First-principles data

With HSEsol, we obtain for NaAs in P21/c a heat of formation of -0.4 eV/atom. As measured, NaAs (P212121) has a formation enthalpy of -96.2 kJ/mol (single crystal, 298.15 K).
Calculations on K2Cu3S3 in P-62m with r²SCAN yield a heat of formation of -0.7 eV/atom.
Calculations on U5O13 in Pbam with r2SCAN+U yield a heat of formation of -3.4 eV/atom.
With r2SCAN+rVV10, we obtain for SrBiO2Br in I4mm a heat of formation of -2.1 eV/atom.
With r²SCAN, we obtain for O3-NaScO2 a heat of formation of -3.1 eV/atom.
With WC, we obtain for RbO3Cl in R3m a heat of formation of -0.8 eV/atom. In experiments on it, the formation enthalpy is -93.8 kcal/mol (298 K).
With r²SCAN, we obtain for CsB(OH)4·2H2O in P21212 (no spin) a heat of formation of -1.4 eV/atom.
Calculations on BaPtTeO6 in P312 with PBE yield a heat of formation of -1.4 eV/atom.
With r²SCAN, we obtain for YRe2AlC in Cmcm a heat of formation of -0.4 eV/atom.
Calculations on kesterite Ag2ZnSnS4 with r2SCAN+rVV10 yield a heat of formation of -0.5 eV/atom.
With revTPSS, we obtain for Al2NP in P3m1 (remark: doubtful: it includes the strain energy of another functional's geometry) a heat of formation of -0.7 eV/atom.
Calculations on LiYF4 in P4/nbm with r²SCAN yield a heat of formation of -4.0 eV/atom.
Calculations on Ca3S2Br2 in R-3m with r2SCAN+rVV10 yield a heat of formation of -2.4 eV/atom.
With r2SCAN+D4, we obtain for Li3(OH)2I in Cmcm a heat of formation of -1.6 eV/atom.
With r2SCAN+rVV10, we obtain for CaO in P63/mmc a heat of formation of -3.2 eV/atom. When CaO (lime, Fm-3m) is measured, the formation enthalpy is -634.92 kJ/mol (298.15 K).
Calculations on RbCaLuSe3 in P3m1 with r2SCAN+rVV10 yield a heat of formation of -2.0 eV/atom.
Calculations on Mn2TlAsTe in P3m1 with r2SCAN+rVV10 yield a heat of formation of -0.4 eV/atom.
Calculations on hexagonal ZnIn2S4 in P3m1 with r²SCAN yield a heat of formation of -0.8 eV/atom.
Calculations on TiNbGa2 in I4/mmm with r²SCAN yield a heat of formation of -0.5 eV/atom.
With r2SCAN+rVV10, we obtain for In2MoS2 in R3m a heat of formation of -0.5 eV/atom.
Calculations on LiCa2YO4 in Fmm2 with r²SCAN yield a heat of formation of -3.2 eV/atom.
With r²SCAN, we obtain for CaCd2 in P6/mmm a heat of formation of -0.4 eV/atom.
With MACE-MPA-0 (machine-learned potential), we obtain for TaNbRu2Co2 in Imm2 a heat of formation of -0.2 eV/atom.
With r2SCAN+rVV10, we obtain for Rb2LiIrH6 in Fm-3m a heat of formation of -0.4 eV/atom.
Calculations on double perovskite Sr2YTaO6 with r²SCAN yield a heat of formation of -3.5 eV/atom.
With r²SCAN, we obtain for Sm2ZrS5 in Pnma a heat of formation of -2.2 eV/atom.
Calculations on TaMo2CN2 in P-6m2 with PBEsol yield a heat of formation of -0.7 eV/atom.
Calculations on Li2NiF4 in Imma with r2SCAN+U yield a heat of formation of -2.8 eV/atom.
Calculations on TaNbP2 in Imm2 with LDA (remark: doubtful: it includes the strain energy of another functional's geometry) yield a heat of formation of -1.1 eV/atom.
With r²SCAN, we obtain for SrYMn2O6 in P21/m a heat of formation of -2.8 eV/atom.
With r²SCAN, we obtain for Ti2Nb12Cu in I4/mmm a heat of formation of 0.0 eV/atom.
Calculations on InGaN2 in P3m1 with LDA (remark: doubtful) yield a heat of formation of -0.4 eV/atom.